Calculated properties

PET-OMAD-S (machine-learned potential) gives Hf2ZrC3 [P-3m1] an entropy at 298.15 K of 117.84 J/(mol K).